DFT results

When U₃P₃S [R3c, #161] is calculated with the learned potential PET-OMATPES, the ΔE_MLIP (lowest alternative structure found minus the crystal, each at its MLIP-relaxed geometry) is 85 meV/atom.